DFT results

| Crystal | Space group | Case | Theory | WF [eV] |
|---|---|---|---|---|
| triclinic Sr3OsO6 | P-1, no. 2 | (100) slab, outermost layer O, subsurface O and SrOs | r2SCAN | 3.2 |